Simulation summary

- CaTiTeO6 in No. 149, titanium-on-tellurium antisite (Ti_Te): r²SCAN with HSE06 band edges (remark: further charges may be stable) emission width at 300 K (electron capture at charge -1) 0.68 eV
- zinc-blende GeSi in F-43m, Ba on Ge's site: r²SCAN with HSE06 band edges (remark: further charges may be stable) emission width at 300 K (hole capture at charge -1) 0.31 eV
- Dy2OS2 in No. 14, dysprosium self-interstitial (Dy_i): r²SCAN with HSE06 band edges (remark: further charges may be stable) emission width at 300 K (hole capture at charge +2) 0.36 eV
- Sr(SCN)2 in No. 15, sulfur-on-nitrogen antisite (S_N): r²SCAN with HSE06 band edges emission width at 300 K (electron capture at charge +1) 0.55 eV
- Ga3AlN4 in No. 8, carbon-on-nitrogen substitution (C_N), 2a (0.44, 0, 0.77): r²SCAN with HSE06 band edges emission width at 300 K (electron capture at charge 0) 0.45 eV
- Al11O15N in No. 1, carbon-on-nitrogen substitution (C_N): r²SCAN with HSE06 band edges emission width at 300 K (hole capture at charge -1) 0.78 eV
- HgCd7Te8 in No. 216, tellurium-on-cadmium antisite (Te_Cd), 24g site at (0.0, 0.25, 0.25): r²SCAN+rVV10 with HSE06 band edges (remark: further charges may be stable) emission width at 300 K (electron capture at charge +1) 0.31 eV
- sulvanite Cu3VS4 in P-43m, S vacancy: r²SCAN with HSE06 band edges (remark: further charges may be stable) emission width at 300 K (electron capture at charge +1) 0.26 eV
- scheelite LuVO4, molybdenum-on-vanadium substitution (Mo_V): r²SCAN with HSE06 band edges (remark: further charges may be stable) emission width at 300 K (hole capture at charge 0) 0.64 eV
- Ba2TiS4 in No. 62, chlorine-on-sulfur substitution (Cl_S), Wyckoff site 4c, atomic coordinates 0.02, 0.25, 0.91: r²SCAN+rVV10 with HSE06 band edges (remark: further charges may be stable) emission width at 300 K (hole capture at charge 0) 0.41 eV
- laurite (RuS2), chlorine-on-sulfur substitution (Cl_S): r²SCAN with HSE06 band edges emission width at 300 K (hole capture at charge 0) 0.25 eV
- zircon-type HoAsO4, arsenic-on-holmium antisite (As_Ho): r²SCAN with HSE06 band edges (remark: further charges may be stable) emission width at 300 K (electron capture at charge +1) 0.61 eV